Calculated properties

Within DFT (r2SCAN), Sc4Co2Cu (space group R-3m, #166) is found to have a conventional cell volume (hexagonal axes) of 363.8 Å³ and a number of atoms in the cell of 21.
Within PET-OMat-S (machine-learned potential), Y3Ru2Pt (space group P4/mmm, #123) is found to have a unit-cell volume of 121.4 Å³ and a number of formula units Z of 1.
CaWO4 (space group P2/c, #13) was studied in DFT-PBEsol, where its volume of the conventional unit cell equals 152.1 Å³ and its number of formula units Z equals 2.
Within DFT-PBEsol, MgTl2HfTe4 (space group P42/mcm, #132) is found to have a unit-cell volume of 482.0 Å³ and a number of formula units Z of 2.